Calculated properties

Task: estimate the PET-OMat-S (machine-learned potential) result for WTeO$_6$ (space group P2/m).
Answer: frequency of the lowest Γ-point optical mode (negative values denote imaginary frequencies) -132.4 cm-1

Q: What does HSEsol give for Tc$_2$GaAlGeSi (space group P4mm)?
A: The volume per atom is 13 Å³/atom.

Q: What does r2SCAN give for BaPd$_2$Au (space group R-3m)?
A: The interband imaginary permittivity ε″ at 3 eV is 7.4 and the interband imaginary permittivity ε″ at 5 eV is 4.3.

Q: What does r2SCAN+rVV10 give for C$_{11}$H$_{10}$O$_3$ (space group P2$_1$)?
A: The average Bader volume of C is 9.9 Å³, the average Bader volume of H is 6.3 Å³ and the average Bader volume of O is 16.2 Å³.

Task: estimate the r2SCAN result for CrPt6Al (space group P4/mmm).
Answer: 11 component of the elastic stiffness tensor in Voigt notation 329 GPa, 12 component of the elastic stiffness tensor in Voigt notation 198 GPa, 13 component of the elastic stiffness tensor in Voigt notation 194 GPa, 33 component of the elastic stiffness tensor in Voigt notation 338 GPa, 44 component of the elastic stiffness tensor in Voigt notation 105 GPa and 66 component of the elastic stiffness tensor in Voigt notation 113 GPa

Q: What does r2SCAN give for Y$_3$AuAl$_3$ (space group C2/m)?
A: The Y 4d partial density of states at the Fermi level per eV per Y atom is 0.94, the Au 5d partial density of states at the Fermi level per eV per Au atom is 0.10 and the Al 3p partial density of states at the Fermi level per eV per Al atom is 0.36.

Q: What does r2SCAN give for Ti4InC2 (space group R-3m)?
A: The optical dielectric constant (real part, 633 nm) is 2.4 and the optical dielectric constant (imaginary part, 633 nm) is 17.

Q: What does r2SCAN give for Nb$_4$GaC$_3$ (space group P6$_3$/mmc)?
A: The superconducting critical temperature T$_c$ at μ* = 0.10 is 1.3 K and the superconducting critical temperature T$_c$ at μ* = 0.16 is 0.20 K.

Q: What does r2SCAN+rVV10 give for RbPbCuS$_2$ (space group P2/c)?
A: The m$_e$* is 0.41 m0.

Q: What does r2SCAN give for the (10-1) facet of Sc$_6$AsSe$_5$ (space group C2/m)?
A: The work function Φ is 3.1 eV.

Task: estimate the r2SCAN result for Co$_5$B$_{16}$ (space group Pmma).
Answer: formation energy from the elements -0.1 eV per atom

Q: What does MACE-MPA-0 (machine-learned potential) give for NbPt$_2$ (space group Immm)?
A: The Hill shear modulus is 100.1 GPa, the Young's modulus (Voigt–Reuss–Hill average) is 264.3 GPa, the VRH Poisson's ratio is 0.321, the polycrystalline longitudinal sound velocity is 4.805 km/s, the transverse elastic wave velocity in the polycrystal is 2.469 km/s and the Debye temperature (elastic) is 324.8 K.